Calculated properties

Ca<sub>2</sub>Cu<sub>3</sub>Ga (P6<sub>3</sub>/mmc, no. 194) by PET-MAD-S 1.6 (machine-learned potential) → cell volume (12 atoms) 212.9 Å³
La3Pt2ZnIn3 (P-62m) by DFT-r2SCAN → unit cell volume (9 atoms) 217.7 Å³
AlSCl (P-1) by HSE06+D3 → volume of the unit cell 152.0 Å³, number of atoms in the cell 6
YNi<sub>2</sub>Ge<sub>2</sub> (I4/mmm, no. 139) by vdW-DF-cx → unit-cell volume 158.3 Å³, number of atoms in the cell 10
Sc<sub>2</sub>(SeO<sub>3</sub>)(SeO<sub>4</sub>)(TeO<sub>3</sub>) (P2<sub>1</sub>/c, no. 14) by r2SCAN+rVV10 → cell volume V 865.8 Å³, number of formula units Z 4
BaPbTiSnO6 (P4/nmm) by DFT-PBE → volume of the conventional unit cell 270.0 Å³, number of atoms in the cell 20, volume per atom 13.50 Å³
NaSbTeO<sub>6</sub> (Imma, no. 74) by DFT-r2SCAN → volume of the conventional unit cell 524.9 Å³, number of atoms in the cell 36
rutile NbO2 (P42/mnm) by DFT-r2SCAN → volume of the conventional unit cell 70.62 Å³, number of formula units Z 2
Cs2GeCl5I (I4mm) by PET-OMat-S (machine-learned potential) → cell volume (Z = 2) 641.7 Å³
Li<sub>2</sub>NiFe<sub>3</sub>F<sub>12</sub> (Cmm2, no. 35) by r2SCAN+U → volume of the unit cell 397.8 Å³, number of formula units Z 2
BaCu9Ge4 (I4/mcm) by DFT-r2SCAN → cell volume V (Z = 4) 821.5 Å³
ThOSe (P4/nmm, no. 129) by r2SCAN+rVV10 → volume of the conventional unit cell 114.5 Å³, number of atoms in the cell 6